Within optB88-vdW, cubic GaCoCr₂ (Fm3̄m) (remark: another spin order may be lower) is found to have a net moment of 5.81 μB/formula unit.